Ni₂PtFe (space group P4/mmm) by SevenNet-0 (machine-learned potential) => Voigt–Reuss–Hill shear modulus 42.99 GPa, Young's modulus (Voigt–Reuss–Hill average) 115.7 GPa, elastic modulus C11 143.9 GPa, elastic modulus C12 110.5 GPa, elastic modulus C13 109.3 GPa, elastic modulus C33 183.3 GPa
SiNCl (space group Pca2₁) by HSE06 => calculated direct band gap 7.07 eV, calculated band gap with SOC 6.96 eV
CdTl₂Br₄ (space group Pbam) by r2SCAN+rVV10 => ΔE_hull 25 meV/atom, atomization energy per atom 2.70 eV/atom, density ρ 6.20 g/cm^3, ΔEf with SOC -0.936 eV/atom
SnCs₂S₂O₈ (space group R3̄m) by HSE06+BSE => lowest direct exciton binding energy 1.007 eV, lowest bright exciton energy 4.311 eV, refractive index at 589 nm including excitonic effects 1.900